Simulation summary

According to r²SCAN, K5La4Si4O16F (I-4) (remark: signs depend on the cell's orientation) has a piezoelectric stress coefficient (e14) of 0.01 C/m², a piezoelectric stress coefficient (e15) of -0.04 C/m², a piezoelectric stress coefficient (e31) of 0.16 C/m² and a piezoelectric stress coefficient (e36) of 0.05 C/m². According to r²SCAN, CdGeAsP (Cc) (remark: signs depend on the cell's orientation) has a piezoelectric stress coefficient (e11) of -0.07 C/m², a piezoelectric stress coefficient (e12) of -0.01 C/m², a piezoelectric stress coefficient (e13) of -0.01 C/m², a piezoelectric stress coefficient (e15) of -0.09 C/m², a piezoelectric stress coefficient (e24) of 0.10 C/m² and a piezoelectric stress coefficient (e26) of 0.04 C/m². At the r²SCAN level, Ta2FePdSn2 (I-42d, No. 122) (remark: signs depend on the cell's orientation) shows a piezoelectric stress coefficient (e14) of 1.07 C/m² and a piezoelectric stress coefficient (e36) of 1.39 C/m². According to r2SCAN+rVV10 and r2SCAN, AgZn2InTe4 (I-42m) (remark: signs depend on the cell's orientation) has a piezoelectric stress coefficient (e14) of 0.01 C/m² and a piezoelectric stress coefficient (e36) of 0.00 C/m². At the r2SCAN+rVV10 and r2SCAN level, Sr4GeP4 (P-43n, No. 218) (remark: signs depend on the cell's orientation) shows a piezoelectric stress coefficient (e14) of 0.07 C/m². At the r²SCAN level, Cu6Zn3As4S12 (R3, No. 146) (remark: signs depend on the cell's orientation) shows a piezoelectric stress coefficient (e11) of -0.03 C/m², a piezoelectric stress coefficient (e14) of 0.00 C/m², a piezoelectric stress coefficient (e15) of -0.05 C/m², a piezoelectric stress coefficient (e22) of -0.06 C/m², a piezoelectric stress coefficient (e31) of -0.12 C/m² and a piezoelectric stress coefficient (e33) of 0.00 C/m². At the r²SCAN level, Ag2Ga2TeS3 (C2) (remark: signs depend on the cell's orientation) shows a piezoelectric stress coefficient (e34) of 0.14 C/m² and a piezoelectric stress coefficient (e36) of 0.14 C/m². According to r2SCAN+rVV10 and r2SCAN, Ga2S3 (gallium(III) sulfide) (Cm, No. 8) (remark: signs depend on the cell's orientation) has a piezoelectric stress coefficient (e11) of 0.10 C/m², a piezoelectric stress coefficient (e12) of -0.06 C/m², a piezoelectric stress coefficient (e13) of -0.12 C/m², a piezoelectric stress coefficient (e15) of -0.05 C/m², a piezoelectric stress coefficient (e24) of -0.02 C/m² and a piezoelectric stress coefficient (e26) of -0.10 C/m².